According to r²SCAN, Li13Si4 [Pbam] has an Im ε$_{inter}$ at ħω = 0.5 eV of 6.3, an Im ε$_{inter}$ at ħω = 0.75 eV of 8.4, an Im ε$_{inter}$ at ħω = 1 eV of 12, an Im ε$_{inter}$ at ħω = 1.25 eV of 11, an Im ε$_{inter}$ at ħω = 1.5 eV of 9.1 and an Im ε$_{inter}$ at ħω = 2 eV of 9.9.
At the r²SCAN level, orthorhombic Cu4 Ge2 La1 [Cmmm] shows an Im ε$_{inter}$ at ħω = 3 eV of 11 and an Im ε$_{inter}$ at ħω = 5 eV of 8.9.
At the r²SCAN+rVV10 level, monoclinic Pd1 Rh3 Se8 [C2/m] shows an Im ε$_{inter}$ at ħω = 3 eV of 14 and an Im ε$_{inter}$ at ħω = 5 eV of 5.5.
According to r²SCAN, YbFe2Ge2 [I4/mmm] has an Im ε$_{inter}$ at ħω = 0.5 eV of 56, an Im ε$_{inter}$ at ħω = 0.75 eV of 40, an Im ε$_{inter}$ at ħω = 1 eV of 28, an Im ε$_{inter}$ at ħω = 1.25 eV of 19, an Im ε$_{inter}$ at ħω = 1.5 eV of 16 and an Im ε$_{inter}$ at ħω = 2 eV of 16.
According to r²SCAN, tetragonal Al4 Pd3 Si1 Sr2 [P-4m2] has an Im ε$_{inter}$ at ħω = 0.5 eV of 72, an Im ε$_{inter}$ at ħω = 0.75 eV of 46, an Im ε$_{inter}$ at ħω = 1 eV of 36, an Im ε$_{inter}$ at ħω = 1.25 eV of 27, an Im ε$_{inter}$ at ħω = 1.5 eV of 20 and an Im ε$_{inter}$ at ħω = 2 eV of 18.
At the r²SCAN+rVV10 level, CaY3Te4 [Cmmm] shows an Im ε$_{inter}$ at ħω = 0.5 eV of 37, an Im ε$_{inter}$ at ħω = 0.75 eV of 6.9, an Im ε$_{inter}$ at ħω = 1 eV of 2.9, an Im ε$_{inter}$ at ħω = 1.25 eV of 2.1, an Im ε$_{inter}$ at ħω = 1.5 eV of 1.9 and an Im ε$_{inter}$ at ħω = 2 eV of 1.9.
According to r²SCAN, orthorhombic Nb1 Pd2 Pt1 [Pmmn] has an Im ε$_{inter}$ at ħω = 3 eV of 31 and an Im ε$_{inter}$ at ħω = 5 eV of 8.7.
According to r²SCAN, orthorhombic Ba1 Ge1 Pt1 [Pnma] has an Im ε$_{inter}$ at ħω = 0.5 eV of 24, an Im ε$_{inter}$ at ħω = 0.75 eV of 27, an Im ε$_{inter}$ at ħω = 1 eV of 30, an Im ε$_{inter}$ at ħω = 1.25 eV of 34, an Im ε$_{inter}$ at ħω = 1.5 eV of 20 and an Im ε$_{inter}$ at ħω = 2 eV of 13.
At the r²SCAN level, AgAu14Bi [P4/mmm] shows an Im ε$_{inter}$ at ħω = 3 eV of 9.8 and an Im ε$_{inter}$ at ħω = 5 eV of 4.8.
According to r²SCAN, orthorhombic Ba2 Pd3 Si5 [Ibam] has an Im ε$_{inter}$ at ħω = 0.5 eV of 98, an Im ε$_{inter}$ at ħω = 0.75 eV of 48, an Im ε$_{inter}$ at ħω = 1 eV of 26, an Im ε$_{inter}$ at ħω = 1.25 eV of 23, an Im ε$_{inter}$ at ħω = 1.5 eV of 16 and an Im ε$_{inter}$ at ħω = 2 eV of 12.
According to r²SCAN, rhombohedral Ag1 Al1 Ga2 [R3m] has an Im ε$_{inter}$ at ħω = 3 eV of 10 and an Im ε$_{inter}$ at ħω = 5 eV of 1.8.
According to r²SCAN, hexagonal Cu1 S2 Ta1 [P6$_{3}$mc] has an Im ε$_{inter}$ at ħω = 0.5 eV of 0.00, an Im ε$_{inter}$ at ħω = 0.75 eV of 0.00, an Im ε$_{inter}$ at ħω = 1 eV of 0.01, an Im ε$_{inter}$ at ħω = 1.25 eV of 2.2, an Im ε$_{inter}$ at ħω = 1.5 eV of 6.1 and an Im ε$_{inter}$ at ħω = 2 eV of 16.
At the r²SCAN level, monoclinic Ag7 Au4 Sb1 [C2/m] shows an Im ε$_{inter}$ at ħω = 0.5 eV of 80, an Im ε$_{inter}$ at ħω = 0.75 eV of 61, an Im ε$_{inter}$ at ħω = 1 eV of 48, an Im ε$_{inter}$ at ħω = 1.25 eV of 35, an Im ε$_{inter}$ at ħω = 1.5 eV of 26 and an Im ε$_{inter}$ at ħω = 2 eV of 12.
According to r²SCAN, LiCu2Si [Fm-3m] has an Im ε$_{inter}$ at ħω = 0.5 eV of 24, an Im ε$_{inter}$ at ħω = 0.75 eV of 13, an Im ε$_{inter}$ at ħω = 1 eV of 2.9, an Im ε$_{inter}$ at ħω = 1.25 eV of 1.0, an Im ε$_{inter}$ at ħω = 1.5 eV of 0.45 and an Im ε$_{inter}$ at ħω = 2 eV of 1.2.
According to r²SCAN, tetragonal Cu2 Ru1 Y3 [P4/mmm] has an Im ε$_{inter}$ at ħω = 3 eV of 6.5 and an Im ε$_{inter}$ at ħω = 5 eV of 9.5.
At the r²SCAN level, monoclinic Cu2 Ga4 La3 [C2/m] shows an Im ε$_{inter}$ at ħω = 0.5 eV of 71, an Im ε$_{inter}$ at ħω = 0.75 eV of 41, an Im ε$_{inter}$ at ħω = 1 eV of 28, an Im ε$_{inter}$ at ħω = 1.25 eV of 23, an Im ε$_{inter}$ at ħω = 1.5 eV of 24 and an Im ε$_{inter}$ at ħω = 2 eV of 16.